Computed values

- CaSb [No. 189], silicon at the antimony position (site 2 of 2), sublattice concentration 1/18: PET-OMAD-S (machine-learned potential) (remark: doubtful) substitution energy 1.60 eV
- UCaLiF₈ [No. 82], molybdenum at the uranium position, sublattice concentration 1/4: PBEsol (remark: doubtful) substitution energy 5.63 eV